Q: What does vdW-DF-cx give for CsGe2I5 in Cmm2?
A: The density is 4.86 g/cm³ and the energy above competing phases is 31 meV/atom.